Calculated properties

| Formula | Symmetry | System | Method | Remark | Result |
|---|---|---|---|---|---|
| Cs₃Rb₂CeF₉ | #164 | - | r2SCAN | - | formation energy -3.27 eV/atom |
| Co2Si | Fm-3m | - | MACE-MPA-0 (machine-learned potential) | - | lowest zone-center optical phonon frequency (negative if imaginary) 234.3 cm^-1 |
| CrMo2S4 | C2/c | - | r2SCAN | - | bulk modulus B0 95 GPa |
| B-tantalum pentoxide | - | tantalum-site scandium (ScTa), at the defect's most favorable μ limit | r²SCAN with HSE06 band edges | further charges may be stable | defect formation energy at the valence band maximum (q = 0) 4.00 eV; defect formation energy at the valence band maximum (q = -1) 4.92 eV; defect formation energy at the valence band maximum (q = -2) 6.07 eV |